Simulation summary

## TaNbB2 (P4/mmm)
DFT-PBEsol results
unit cell volume: 47.67 Å³
number of formula units Z: 1